Q: What does G₀W₀@r2SCAN give for γ-manganese(IV) oxide in C2/m, No. 12 (start: r²SCAN)?
A: The QP gap E_g from r2SCAN-based G0W0 is 1.53 eV, the smallest same-spin direct gap from G0W0 on top of r²SCAN is 1.77 eV and the spin splitting ΔE_VBM (G₀W₀/r²SCAN) is 0.41 eV.
Experiment gives MnO2 (phase not stated) a band gap of 0.25 eV.